Calculated properties

| compound | symmetry | functional | result |
|---|---|---|---|
| Al<sub>2</sub>CuMo<sub>3</sub> | No. 38 | PBEsol | conventional cell volume (12 atoms) 173.3 Å³ |
| GaIr<sub>2</sub>Sc<sub>3</sub> | No. 123 | PET-OMAD-S (machine-learned potential) | conventional cell volume (6 atoms) 101.2 Å³ |
| Mg<sub>2</sub>PbTi | No. 12 | LDA | conventional cell volume (8 atoms) 157.5 Å³ |
| CuSe<sub>2</sub>Ti<sub>6</sub> | No. 189 | SG4 | conventional cell volume (9 atoms) 138.1 Å³; volume per atom 15.35 Å³ |
| BiLaO<sub>6</sub>Ru<sub>2</sub> | No. 123 | PET-OMat-S (machine-learned potential) | conventional cell volume 126.2 Å³; number of atoms in the cell 10; volume per atom 12.62 Å³ |
| AsCdGe<sub>2</sub>P<sub>3</sub>Zn | No. 1 | r2SCAN+rVV10 | conventional cell volume 172.6 Å³; number of formula units Z 1 |
| CaO<sub>6</sub>SrTi<sub>2</sub> | No. 121 | PBE | conventional cell volume 237.0 Å³; number of formula units Z 2; volume per atom 11.85 Å³ |
| MnS<sub>2</sub>Te<sub>2</sub>Zn<sub>3</sub> | No. 166 | PBEsol | conventional cell volume (hexagonal axes) 464.2 Å³; number of atoms in the cell 24 |
| SrMgIn6 | Amm2 | r2SCAN | conventional cell volume (16 atoms) 442.6 Å³ |
| BaSr3Li4Sb4 | C2/m | PET-OMat-S (machine-learned potential) | conventional cell volume 704.4 Å³; number of atoms in the cell 24 |
| Cd<sub>2</sub>HgSSeTe | No. 5 | Stillinger-Weber (force field) | conventional cell volume 687.1 Å³; number of formula units Z 4; volume per atom 28.63 Å³ |
| InN | - | r2SCAN+D3(BJ)-ATM | conventional cell volume (Z = 2) 61.93 Å³ |
| MoN<sub>2</sub>Ta | No. 187 | PET-OMat-S (machine-learned potential) | conventional cell volume (Z = 1) 42.24 Å³ |
| CdHg2Zn3S6 | Pmm2 | PET-OMat-S+D3(BJ) (machine-learned potential) | conventional cell volume 268.5 Å³; number of atoms in the cell 12 |
| ScCuP2Se6 | P-31c | rev-vdW-DF2 | conventional cell volume 462.5 Å³; number of formula units Z 2; volume per atom 23.13 Å³ |
| BrNPbSr | No. 160 | r2SCAN+rVV10 | conventional cell volume (hexagonal axes) 288.7 Å³; number of atoms in the cell 12 |
| Cd<sub>3</sub>S<sub>3</sub>SeZn | No. 25 | PET-OMat-S+D3(BJ) (machine-learned potential) | conventional cell volume 195.9 Å³; number of atoms in the cell 8 |
| CuMg<sub>24</sub>Te<sub>32</sub>Zn<sub>7</sub> | No. 111 | r2SCAN+rVV10 | conventional cell volume (64 atoms) 2045 Å³ |
| Hg4TeS3 | P-43m | PBEsol | conventional cell volume 221.3 Å³; number of atoms in the cell 8; volume per atom 27.66 Å³ |
| As<sub>3</sub>Ga<sub>2</sub>In<sub>3</sub>P<sub>2</sub> | No. 160 | PBE | conventional cell volume (hexagonal axes) 780.7 Å³; number of atoms in the cell 30; volume per atom 26.02 Å³ |
| MgPb<sub>2</sub>S<sub>4</sub>Zn | No. 25 | SevenNet-0 (machine-learned potential) | conventional cell volume (8 atoms) 179.2 Å³ |
| AgCuSc<sub>2</sub> | No. 63 | MACE-MPA-0 (machine-learned potential) | conventional cell volume (Z = 4) 302.5 Å³; volume per atom 18.91 Å³ |
| ScTi2N | Cmmm | PBEsol | conventional cell volume (Z = 2) 117.5 Å³ |
| Rb2PdCl2F4 | I4/mmm | r2SCAN | conventional cell volume (Z = 2) 364.0 Å³ |